Li2Cu2HfTe4 (space group C2/m) | r2SCAN+rVV10 | interband ε2 (3 eV) 5.8 | interband ε2 (5 eV) 10
Ba3In2Sn7 (space group R-3m) | r2SCAN | interband ε2 (3 eV) 11 | interband ε2 (5 eV) 3.8
Ti2Ta3V3O16 (space group P1) | r2SCAN | energy of formation -3.0 eV/atom
Zr4C2Te (space group R-3m) | r2SCAN | width of hyperbolic range 0.03 eV | mean interband ε2 from 800 to 2500 nm 33
cubic sodium tetraselenophosphate (space group I-43m) | LDA | volume 22 Å³/atom
BiScSe3 (space group R3m), 600 K | r2SCAN+rVV10 | cubic forces at classical thermal displacements percent of harmonic 26 | four phonon percent of heat carrying phonons scattering 11 | tunnelling percent of conductivity 8
C13H15ClN2O4 (space group P-1) | r2SCAN+rVV10 | electrons per atom (filled shells, C 2p) 2.7 | band centre from the valence band top (filled shells, C 2p) -5.58 eV | electrons per atom (filled shells, H 1s) 0.7 | band centre from the valence band top (filled shells, H 1s) -5.91 eV | electrons per atom (filled shells, O 2p) 4.4 | band centre from the valence band top (filled shells, O 2p) -4.53 eV
TaNiPt2 (space group Pmmn) | r2SCAN | shear modulus 99.6 GPa | Young's modulus 266 GPa | Poisson ratio 0.34 | density 18.1 g/cm³ | hydrostatic bulk modulus 271 GPa | universal anisotropy index 0.42
Cu2SbNS8 (space group C2) | r2SCAN+D3(BJ) | hole mass (harmonic mean over directions) 1.694 m_e
SrZrWO6 (space group P-31c), 300 K | r2SCAN | lattice thermal conductivity 3.3 W/(m K) | isotopically pure lattice thermal conductivity 3.3 W/(m K) | lattice thermal conductivity in 100 nm grains 2.6 W/(m K) | lattice thermal diffusivity 1.5 mm²/s | isochoric heat capacity 2.16 MJ/(m³ K) | heat capacity weighted anharmonic linewidth percent of frequency 3.0
Na3Eu3AlP4 (space group P63mc) | r2SCAN | states at the Fermi level 0.099 per eV per atom
Co2VGe (space group P63/mmc) | r2SCAN | plasma frequency 2.41 eV | rms Fermi velocity 2.48 ×10⁵ m/s | resistivity times mean free path 22.6 ×10⁻¹⁶ Ω m² | lowest plasma frequency 1.65 eV | highest plasma frequency 2.71 eV | resistivity times mean free path along best axis 17.4 ×10⁻¹⁶ Ω m²
Ti2Au (space group I4/mmm) | r2SCAN | calculated band gap 0.0 eV
K2(OH)Br (space group P21/m), (100) facet, outermost layer H, subsurface Br, from the bulk band edges | HSE06 | surface electron affinity 1.1 eV
wurtsalt ZnZrN2 (space group P3m1), Tm on Zn's site | r2SCAN with HSE06 band edges (remark: further charges may be stable) | unpaired electrons outside 4f shells (charge +1) 0.00 | unpaired electrons outside 4f shells (charge 0) 1
vanadium dibromide (space group R-3m) | r2SCAN+U+rVV10 shifted to the HSE06 gap | onset of direct absorption at 1 per μm 4.18 eV | calculated onset above band gap 0.17 eV | onset of direct absorption at 10 per μm 5.38 eV | direct absorption at 589 nm 0.00 per μm | efficiency of an ideal solar cell 0.5 μm thick by direct absorption 0.0 %
BaZrSb2O8 (space group P-3m1) | r2SCAN | lowest optical phonon at the zone centre (negative if imaginary) -64.29 cm⁻¹ | mean electronic relative permittivity 3.347 | long-wavelength refractive index (mean over directions) 1.829 | birefringence (extraordinary less ordinary index) -0.024
amorphous ZrO2, C at an interstitial site (C_i), mean value for the sites sampled | HSE06 (remark: this method failed its lab check; a learned potential made the glass) | transition level above valence band (-2/-4) 4.05 eV | transition level below conduction band (-2/-4) 1.16 eV | transition level above valence band (+2/-1) 3.72 eV | transition level below conduction band (+2/-1) 1.49 eV | transition level above valence band (+2/-2) 3.68 eV | transition level below conduction band (+2/-2) 1.53 eV
Pb4Sn2S3Te3 (space group P3m1), Li-for-Sn substitution (LiSn) (next to 3 S and 3 Te), substituted fraction x = 1/6 | r2SCAN (remark: doubtful: the moment doesn't fit the electron count, so bands are partly filled on this k-mesh) | net spin moment of the cell 0.555 μB | largest spin moment on one atom 0.060 μB
Ba2Zr6BBr17 (space group I4/m) | r2SCAN+rVV10 shifted to the HSE06 gap | calculated onset above band gap 0.05 eV | onset of direct absorption at 10 per μm 1.80 eV | direct absorption at 589 nm 0.00 per μm | efficiency of an ideal solar cell 0.5 μm thick by direct absorption 17.5 %
Mg2AlSbO6 (space group R3) | r2SCAN | powder d 1.04 pm/V | largest d with pump and harmonic polarised alike 1.58 pm/V | Miller ratio 0.077 pm/V
2H-barium cobaltate (space group P63/mmc) | r2SCAN+U | mean Bader basin volume (Ba) 22.5 Å³ | mean Bader basin volume (Co) 6.5 Å³ | mean Bader basin volume (O) 12.4 Å³
BaAg2GeSe2S2 (space group C2), hole-type charge carriers | HSE06 + spin-orbit coupling | highest power factor over relaxation time (300 K) 2.8 ×10¹⁰ W/(m K² s) | highest power factor over relaxation time (600 K) 7.7 ×10¹⁰ W/(m K² s) | highest power factor over relaxation time (900 K) 14 ×10¹⁰ W/(m K² s)
C4H8N10O8 (space group P-1) | HSE06+D3(BJ) | lowest optical phonon at the zone centre (negative if imaginary) 50.71 cm⁻¹
Cs2TlYbF6 (space group Fm-3m) | r2SCAN | electrons per atom (filled shells, Yb 5d) 1.1 | band centre from the valence band top (filled shells, Yb 5d) -3.88 eV | electrons per atom (filled shells, Yb 4f) 13 | band centre from the valence band top (filled shells, Yb 4f) -1.28 eV | electrons per atom (filled shells, F 2p) 5.7 | band centre from the valence band top (filled shells, F 2p) -3.26 eV
Ca2ScSbO6 (space group P21/m) | r2SCAN | bulk modulus 159 GPa
Y2Rh3AuHg2 (space group Cmmm) | r2SCAN+rVV10 | shear modulus 55 GPa | Young's modulus 147 GPa
Mo3Cr5 (space group P4/mmm) | PBEsol | elastic constant C44 90.14 GPa | Poisson's ratio (Hill average) 0.321 | longitudinal speed of sound in a polycrystal 6.915 km/s | transverse speed of sound in a polycrystal 3.553 km/s | elastic Debye temperature 506.6 K
Nb2C (space group P-3m1) | rSCAN | calculated band gap 0.0 eV; vs measured: NbC0.5 (alloy, orthorhombic): band gap 0 eV (a metal, no gap)
Ca2AgScTe4 (space group P2/m), electrons | HSE06 + spin-orbit coupling | Seebeck coefficient at 900 K (doping 1e+18 per cm³) -348 μV/K | Seebeck coefficient at 900 K (doping 1e+19 per cm³) -405 μV/K | Seebeck coefficient at 900 K (doping 1e+20 per cm³) -217 μV/K | Seebeck coefficient at 900 K (doping 1e+21 per cm³) -74 μV/K
Sc2AgZn (space group Cmcm) | PBEsol | lowest optical phonon at the zone centre (negative if imaginary) 28.88 cm⁻¹ | electron-phonon coupling constant λ 0.443 | electrons' mean free path at 300 K 3.809 nm
RhPt3Sn2 (space group Pmc21) | r2SCAN | volume 17 Å³/atom